Simulation summary

1. B2 TiRe: SCAN density of states within about 0.4 eV of the Fermi level 0.843 states/eV per atom
2. Nb2WMoS8 [P3m1, #156], Ta dopant on a Nb site (TaNb) (site 1 of 2), 16.7% Ta: LDA (remark: doubtful) density of states within about 0.4 eV of the Fermi level 0.348 states/eV per atom